Computed values

Mn₂Ni₃Si (space group P6₃/mmc) | r2SCAN | width of hyperbolic range 0.00 eV | mean interband ε2 from 800 to 2500 nm 46
Co₅Ga₃ (space group Cmmm) | r2SCAN | bulk modulus 192 GPa
Fr₂TlCrF₆ (space group Fm3̄m) | r²SCAN+U | electrons per atom (filled shells, F 2p) 5.7 | band centre from the valence band top (filled shells, F 2p) -3.29 eV
BaAuGa₂ (space group Cmcm) | r2SCAN | absorption of a small sphere in water (400 to 700 nm) 19 μm²/μm³ | absorption of a small sphere in water (700 to 1350 nm) 6.7 μm²/μm³
ZnGeP (space group C2/m) | r2SCAN | volume 19.5 Å³/atom
GaAl₂B₂N₅ (space group Imm2) | PBEsol | lowest optical phonon at the zone centre (negative if imaginary) 158.3 cm⁻¹ | mean electronic relative permittivity 5.023 | mean lattice thermal conductivity at 300 K 77.19 W/(m K) | mean lattice thermal conductivity at 300 K with a single isotope of each element 80.67 W/(m K) | long-wavelength refractive index (mean over directions) 2.241
LaVFe₁₁ (space group Imm2) | r2SCAN | states at the Fermi level 0.50 per eV per atom
Ag₂Sn (space group Cmcm) | LDA | density of states within about 0.2 eV of the Fermi level 0.320 states/eV per atom
AlSn4 (space group P2/c) | r2SCAN | states at the Fermi level 0.46 per eV per atom
Mg₁₄ZnVO₁₆ (space group P4/mmm) | r²SCAN+U | quadrupole coupling size (V) 1.11 MHz | highest NQR line (V) 0.237 MHz
scheelite-type ScVO₄ (space group I4₁/a), substitutional chlorine on the oxygen site (Cl_O), at the defect's most favorable μ limit | r²SCAN with HSE06 band edges (remark: further charges may be stable) | formation energy with Fermi level in mid gap 1.42 eV
SrZr4Te8 (space group C2/m) | r²SCAN+rVV10 | volume 34.2 Å³/atom
AlSiP₃ (space group Pnma) | r2SCAN | electron Frohlich coupling 0.263 | electron polaron binding 11 meV | electron polaron mass 0.32 m_e | hole Frohlich coupling 0.362 | hole polaron binding 15 meV | mean longitudinal polar phonon 42 meV
ordered Mg₀.₈Hg₀.₂S (space group R3m), substitutional cobalt on the magnesium site (Co_Mg), Wyckoff position 3a (0, 0, 0) | r²SCAN with HSE06 band edges | emission width at 300 K (electron capture at charge +1) 0.29 eV
Sr₃Mg₂Au₃In (space group Amm2) | r2SCAN | nearest neighbours (Mg–Au) 2.83 Å | nearest neighbours (Au–In) 2.95 Å | nearest neighbours (Sr–Au) 3.21 Å
P₄ON₆ (space group Pnnm), oxygen self-interstitial (Oᵢ) | r²SCAN with HSE06 band edges | zero phonon line (electron capture at charge 0) 3.69 eV | classical barrier to nonradiative capture (electron capture at charge 0) 0.00 eV